orthorhombic Al2GeO4 (space group No. 40) by DFT-r2SCAN -> maximum polar LO phonon wavenumber 1088 cm-1